First-principles data

Compound	Space group	Functional	Remark	Result
Ca4NF5	Immm, no. 71	r²SCAN+rVV10	-	magnetic moment per formula unit 0.00 μB
Ru2NpSi2	I4/mmm, no. 139	v2-sregTM	other calculations of this phase find no net moment	net magnetic moment 3.50 μB per formula unit
Re3Se4Te2	P-3m1, no. 164	vdW-DF2	another spin order may be lower	total spin moment 3.08 μB per formula unit
Ga7FeN8	P3m1, no. 156	DFT (r2SCAN)	-	net magnetic moment 0.00 μB per formula unit
MnP2GeSe6	C2, no. 5	rev-vdW-DF2	another spin order may be lower	total magnetic moment 5.0 μB per formula unit
NaHF2	I4/mcm, no. 140	DFT (r2SCAN)	-	magnetic moment per formula unit 0.00 μB
ReNi3Li3O8	R-3m, no. 166	r²SCAN+U	-	magnetic moment 0.00 μB per formula unit
GeP2	Pbam, no. 55	DFT (r2SCAN)	-	net magnetisation per formula unit 0.00 μB
AuLaBaS3	Cmcm, no. 63	DFT (r2SCAN)	-	total magnetic moment 0.00 μB per formula unit
Ca4Sb2Te	I-42d	hybrid DFT (HSE06)	-	magnetic moment per formula unit 0.00 μB
Y3Co2Ni	P4/mmm	hybrid DFT (HSE06)	-	net magnetic moment 1.38 μB per formula unit
La4CuAl3O12	R-3c	DFT (r2SCAN)	the magnetic order is undecided	total magnetic moment per formula unit 2.0 μB
Co2RhLiC	P4/mmm, no. 123	mBEEF	another spin order may be lower	magnetic moment 2.21 μB per formula unit
MgNi3Zn3O8	R-3m	DFT (r2SCAN)	another spin order may be lower	total magnetic moment 4.00 μB/formula unit
Ni3LiNa2O6	P-1, no. 2	r²SCAN+U+rVV10	-	net magnetisation per formula unit 0.00 μB
MnCuTe2	P-4m2, no. 115	r²SCAN+rVV10	-	total magnetic moment per formula unit 4.0 μB